Simulation summary

With DFT (r2SCAN), we obtain for AsRhV6 (Pm-3) a L* (CIELAB colour) of 85, an a* coordinate in CIELAB color space of 0.00, a CIE b* of 4 and a chroma C* of 4.
Calculations on the neutral Cu vacancy (V(Cu)) (site 2 of 2) in Au12Cu3Zn (P4/mmm) (supercell size: 32 atoms, reference: pure elements) with optPBE-vdW (remark: doubtful: it includes the strain energy of another functional's geometry) yield a formation energy of 0.19 eV.
Calculations on Ni(H2PO2)2·6H2O (C2/c) with r²SCAN+rVV10 yield a net magnetic moment μ of 0.07 μB per atom.
With r²SCAN+rVV10, we obtain for Cu(IO3)2 (P21/m) an EFG tensor eigenvalue Vzz for Cu of -18.4 ×10²¹ V/m², a Cu quadrupolar asymmetry parameter ηQ of 0.08, a magnitude of the Cu quadrupole coupling constant of 98.0 MHz and a highest NQR transition frequency for Cu of 49.1 MHz.